DFT results

## WMo2MnB4 [Amm2]
r2SCAN meta-GGA results
enthalpy of formation: -0.5 eV atom⁻¹

## intermetallic CuPt4 [I4/m, tetragonal], biaxially strained by +0.8% in the (001) plane
MEAM (force field) results
softest optical mode frequency at q = 0 (negative if unstable): 97.40 cm-1

## intermetallic YNi3Zn2 [Cmmm, orthorhombic]
r2SCAN meta-GGA results
remark: metallic, and in good metals electrons carry most of the heat
carrier thermal conductivity at 300 K according to the Wiedemann–Franz law: 38 W/m·K
B/G: 2.23
longitudinal sound velocity: 5.29 km/s
transverse wave speed c_T: 2.80 km/s
mean acoustic wave velocity: 3.13 km/s
characteristic Debye temperature Θ: 384 K
lower limit of lattice thermal conductivity: 1.0 W/m·K

## Tl3IBrF [P21/m]
r2SCAN+rVV10 results
main component V_zz of the EFG tensor at I: -6.59 ×10²¹ V/m²
electric field gradient asymmetry η at the iodine nucleus: 0.72
magnitude of the I quadrupole coupling constant: 110 MHz
highest I NQR frequency: 30.4 MHz
main component V_zz of the EFG tensor at Br: -2.16 ×10²¹ V/m²
electric field gradient asymmetry η at the bromine nucleus: 0.89

## GST124 [Pbam, orthorhombic], positive charge carriers (holes)
r2SCAN with spin–orbit coupling results
remark: The undoped crystal's own electrons and holes change the coefficient by 10 μV/K or more up to 10¹⁸ per cm³ at 300 K, up to 10²⁰ at 600 K and up to 10²⁰ at 900 K, and the second set's often at heavier doping and lower temperature too. Those values, of which some even have their sign reversed, hang on the gap, and on giving electrons and holes the same relaxation time. r2SCAN usually makes a gap too narrow. HSE06 gives these bands a gap of 0.38 eV
thermoelectric power at 300 K and a carrier density of 1e+18 cm⁻³: 252 μV K⁻¹
thermoelectric power at 300 K and a carrier density of 1e+19 cm⁻³: 345 μV K⁻¹
thermoelectric power at 300 K and a carrier density of 1e+20 cm⁻³: 161 μV K⁻¹
thermoelectric power at 300 K and a carrier density of 1e+21 cm⁻³: 40 μV K⁻¹

## CsVCl3 [P63/mmc]
r2SCAN+U+rVV10 results
vibrational contribution to the free energy at 50 K: 28 meV per atom
vibrational contribution to the free energy at 100 K: 23 meV per atom
vibrational contribution to the free energy at 200 K: 0.0 meV per atom
vibrational contribution to the free energy at 298 K: -33 meV per atom
vibrational contribution to the free energy at 600 K: -179 meV per atom
vibrational contribution to the free energy at 1000 K: -432 meV per atom

## intermetallic Sr2Mg3Cu2 [C2/m, monoclinic]
r2SCAN meta-GGA results
interband contribution to ε_2 at 3 eV: 5.2
interband contribution to ε_2 at 5 eV: 2.2

## Sr3Si2As4 [C2/c, monoclinic]
r2SCAN with spin–orbit coupling results
remark: The undoped crystal's own electrons and holes change the coefficient by 10 μV/K or more up to 10¹⁸ per cm³ at 900 K, and the second set's often at heavier doping and lower temperature too. Those values hang on the gap, and on giving electrons and holes the same relaxation time. r2SCAN usually makes a gap too narrow. HSE06 gives these bands a gap of 1.47 eV
S_undoped(600 K): -492 μV K⁻¹
S_undoped(900 K): -433 μV K⁻¹

## intermetallic Y3Fe2Sn4 [P-1, triclinic]
r2SCAN meta-GGA results
G: 40.4 GPa
elastic modulus (E): 103 GPa
Poisson's ratio: 0.27
mass density: 6.67 g/cc
K: 73.3 GPa
elastic anisotropy (universal index): 1.2

## TaFeRuGa [F-43m], at 600 K
r2SCAN meta-GGA results
lattice thermal conductivity: 10 W/m·K
isotopically pure lattice thermal conductivity: 10 W/m·K
lattice thermal conductivity of a polycrystal with 100 nm grains: 7.6 W/m·K
lattice heat diffusivity: 3.4 mm²/s
heat capacity at constant volume (C_v): 2.97 MJ/(m³ K)
heat-capacity-weighted phonon–phonon linewidth in per cent of frequency: 0.69

## ThHf2O6 [C2/c]
HSE06 hybrid DFT results
enthalpy of formation: -3.7 eV atom⁻¹

## Li2SOH2 [P1], P1 order with 58% unlike pairs
HSE06 hybrid DFT results
mass density: 1.547 g/cc
mean nearest-neighbour distance: 1.441 angstrom
a: 6.782 angstrom
b-axis length: 7.318 angstrom
unit-cell edge length c: 7.377 angstrom

## intermetallic Ag3Zn2Al3 [P-1, triclinic]
r2SCAN meta-GGA results
bulk elastic modulus: 96 GPa

## Sc4GeSbSe2 [P2/m, monoclinic]
r2SCAN meta-GGA results
11 component of the elastic stiffness tensor in Voigt notation: 138 GPa
12 component of the elastic stiffness tensor in Voigt notation: 43.5 GPa
13 component of the elastic stiffness tensor in Voigt notation: 51.5 GPa
22 component of the elastic stiffness tensor in Voigt notation: 141 GPa
23 component of the elastic stiffness tensor in Voigt notation: 51.3 GPa
33 component of the elastic stiffness tensor in Voigt notation: 131 GPa

## ordered Hf0.5Ti0.5Ge2 [F222, orthorhombic], spin-orbit: if heavy
the bands' velocities (r2SCAN, with PBEsol's spin-orbit correction) results
r2SCAN plasma energy including any spin-orbit correction: 5.32 eV

## ordered TiSb0.5P0.5 [P63/mmc, hexagonal]
r2SCAN meta-GGA results
mean atomic volume: 18 Å³ per atom